Calculated properties

Task: estimate the SevenNet-l3i5 (machine-learned potential) result for Mg3CdF8 in P2/m.
Answer: unit cell volume 300.2 Å³, number of formula units Z 2 and volume per atom 12.51 Å³

Task: estimate the DFT (PBEsol) result for Fr2ZnCdAs2 in P-6m2.
Answer: cell volume V 198.0 Å³ and number of formula units Z 1

Q: What does SevenNet-0 (machine-learned potential) give for Lu3YO6 in R-3?
A: The unit cell volume (hexagonal axes, 60 atoms) is 861.9 Å³.

Q: What does DFT (r2SCAN) give for Li4BN2(N3) in C2/m?
A: The cell volume V is 212.8 Å³ and the number of atoms in the cell is 20.